Compound & Space group & Functional & Result \\
\hline
Sr2Ca4Sb3F2 & I4/mmm & r2SCAN+rVV10 & n(Sb 5s) per atom summed over filled states 1.8; DOS-weighted average of E − E_F over occupied Sb 5s states -10.13 eV; n(Sb 5p) per atom summed over filled states 5.0; DOS-weighted average of E − E_F over occupied Sb 5p states -3.25 eV; n(F 2p) per atom summed over filled states 5.8; DOS-weighted average of E − E_F over occupied F 2p states -9.02 eV \\
Ba3Ag2In9 & Immm & r2SCAN & n(In 5p) per atom summed over filled states 2.4; DOS-weighted average of E − E_F over occupied In 5p states -2.50 eV \\
CaRh6Bi4 & P-6m2 & r2SCAN & n(Rh 4d) per atom summed over filled states 8.5; DOS-weighted average of E − E_F over occupied Rh 4d states -2.31 eV; n(Bi 6s) per atom summed over filled states 1.7; DOS-weighted average of E − E_F over occupied Bi 6s states -11.90 eV; n(Bi 6p) per atom summed over filled states 3.2; DOS-weighted average of E − E_F over occupied Bi 6p states -4.08 eV \\
Cu2NiPSe4 & P1 & r2SCAN & n(Cu 3d) per atom summed over filled states 9.7; DOS-weighted average of E − E_F over occupied Cu 3d states -2.67 eV; n(Ni 3d) per atom summed over filled states 8.8; DOS-weighted average of E − E_F over occupied Ni 3d states -2.13 eV; n(P 3p) per atom summed over filled states 3.0; n(Se 4p) per atom summed over filled states 4.6 \\
Ba2AgAu & P21/m & r2SCAN & n(Ba 5p) per atom summed over filled states 6.0; DOS-weighted average of E − E_F over occupied Ba 5p states -14.39 eV; n(Ag 4d) per atom summed over filled states 9.9; DOS-weighted average of E − E_F over occupied Ag 4d states -4.93 eV; n(Au 5d) per atom summed over filled states 9.8; DOS-weighted average of E − E_F over occupied Au 5d states -4.64 eV \\
Sc6GaP2S3 & C2/m & r2SCAN & n(Sc 3d) per atom summed over filled states 1.9; DOS-weighted average of E − E_F over occupied Sc 3d states -3.08 eV; n(Ga 4s) per atom summed over filled states 1.3; DOS-weighted average of E − E_F over occupied Ga 4s states -6.29 eV; n(Ga 4p) per atom summed over filled states 2.6; DOS-weighted average of E − E_F over occupied Ga 4p states -1.51 eV \\
Ca2In2Bi3 & C2/m & r2SCAN+rVV10 & n(In 5s) per atom summed over filled states 1.3; DOS-weighted average of E − E_F over occupied In 5s states -4.97 eV; n(In 5p) per atom summed over filled states 1.7; n(Bi 6s) per atom summed over filled states 1.8; DOS-weighted average of E − E_F over occupied Bi 6s states -10.71 eV; n(Bi 6p) per atom summed over filled states 4.0 \\
La2Mn3Ge5 & Ibam & r2SCAN & n(Ge 4s) per atom summed over filled states 1.4; DOS-weighted average of E − E_F over occupied Ge 4s states -8.78 eV; n(Ge 4p) per atom summed over filled states 2.9; DOS-weighted average of E − E_F over occupied Ge 4p states -3.09 eV \\
YMgZn & P-62m & r2SCAN & n(Y 4d) per atom summed over filled states 2.5; DOS-weighted average of E − E_F over occupied Y 4d states -1.38 eV; n(Zn 3d) per atom summed over filled states 9.9; DOS-weighted average of E − E_F over occupied Zn 3d states -7.16 eV \\
La3Pd2Pt & Cmmm & r2SCAN & n(Pt 5d) per atom summed over filled states 8.9; DOS-weighted average of E − E_F over occupied Pt 5d states -3.50 eV \\
Ba2SrPt4Sn3 & P-4m2 & r2SCAN & n(Sn 5p) per atom summed over filled states 3.1; DOS-weighted average of E − E_F over occupied Sn 5p states -2.87 eV \\
SrCaAg2P2 & P-3m1 & r2SCAN & n(Ag 4d) per atom summed over filled states 9.8; occupied Ag 4d band centre relative to the VBM -5.73 eV; n(P 3p) per atom summed over filled states 4.7; occupied P 3p band centre relative to the VBM -3.08 eV \\
CaLaMnNbO6 & Pc & r2SCAN+U & n(Nb 4d) per atom summed over filled states 2.6; occupied Nb 4d band centre relative to the VBM -4.80 eV; n(O 2p) per atom summed over filled states 5.0; occupied O 2p band centre relative to the VBM -3.28 eV \\
Ba8Ca3 & C2/m & r2SCAN & n(Ba 5p) per atom summed over filled states 6.0; DOS-weighted average of E − E_F over occupied Ba 5p states -14.72 eV \\
TaNbV2Ni2 & Amm2 & r2SCAN & n(Ni 3d) per atom summed over filled states 8.7; DOS-weighted average of E − E_F over occupied Ni 3d states -2.56 eV \\
Mg6Ga3Sn & P21/c & r2SCAN & n(Ga 4s) per atom summed over filled states 1.5; DOS-weighted average of E − E_F over occupied Ga 4s states -6.40 eV; n(Ga 4p) per atom summed over filled states 3.2; DOS-weighted average of E − E_F over occupied Ga 4p states -2.71 eV; n(Sn 5s) per atom summed over filled states 1.6; DOS-weighted average of E − E_F over occupied Sn 5s states -7.59 eV \\
YPd12Bi3 & P4/mmm & r2SCAN & n(Y 4d) per atom summed over filled states 1.9; DOS-weighted average of E − E_F over occupied Y 4d states -3.09 eV; n(Pd 4d) per atom summed over filled states 9.3; DOS-weighted average of E − E_F over occupied Pd 4d states -2.92 eV; n(Bi 6s) per atom summed over filled states 1.7; DOS-weighted average of E − E_F over occupied Bi 6s states -11.52 eV \\
CsTlPdCl4 & Pmmm & r2SCAN+rVV10 & n(Cs 5p) per atom summed over filled states 6.0; occupied Cs 5p band centre relative to the VBM -6.84 eV; n(Tl 6s) per atom summed over filled states 2.0; occupied Tl 6s band centre relative to the VBM -3.12 eV; n(Tl 6p) per atom summed over filled states 0.7; n(Pd 4d) per atom summed over filled states 8.8 \\
C24H28EuLiN8S4 & C2 & r2SCAN+rVV10 & n(N 2p) per atom summed over filled states 3.6; occupied N 2p band centre relative to the VBM -4.36 eV; n(H 1s) per atom summed over filled states 0.6; occupied H 1s band centre relative to the VBM -5.51 eV; n(S 3p) per atom summed over filled states 4.3; occupied S 3p band centre relative to the VBM -1.43 eV \\
Mg6Pt2Au & P-3m1 & r2SCAN & n(Pt 5d) per atom summed over filled states 9.5; DOS-weighted average of E − E_F over occupied Pt 5d states -3.22 eV; n(Au 5d) per atom summed over filled states 9.8; DOS-weighted average of E − E_F over occupied Au 5d states -5.22 eV \\
RbBaUO4 & I4mm & r2SCAN+U & n(Rb 4p) per atom summed over filled states 5.9; occupied Rb 4p band centre relative to the VBM -10.66 eV; n(Ba 5p) per atom summed over filled states 5.9; occupied Ba 5p band centre relative to the VBM -12.49 eV; n(U 6d) per atom summed over filled states 1.7; occupied U 6d band centre relative to the VBM -3.90 eV \\
LaScPt2Cu & I-4m2 & r2SCAN & n(La 5d) per atom summed over filled states 2.1; DOS-weighted average of E − E_F over occupied La 5d states -2.88 eV; n(La 4f) per atom summed over filled states 0.2; DOS-weighted average of E − E_F over occupied La 4f states -2.54 eV; n(Sc 3d) per atom summed over filled states 1.7; DOS-weighted average of E − E_F over occupied Sc 3d states -2.77 eV \\
Cu2ZnTeO6 & C2/c & r2SCAN+U & n(Cu 3d) per atom summed over filled states 9.2; occupied Cu 3d band centre relative to the VBM -3.28 eV; n(Zn 3d) per atom summed over filled states 9.9; occupied Zn 3d band centre relative to the VBM -4.61 eV; n(Te 5s) per atom summed over filled states 0.7; occupied Te 5s band centre relative to the VBM -10.01 eV \\
BaAgPuO5 & C2/c & r2SCAN+U & n(Ag 4d) per atom summed over filled states 9.7; occupied Ag 4d band centre relative to the VBM -2.00 eV; n(Ba 5p) per atom summed over filled states 5.9; occupied Ba 5p band centre relative to the VBM -10.97 eV; n(Pu 6d) per atom summed over filled states 1.7; occupied Pu 6d band centre relative to the VBM -3.90 eV \\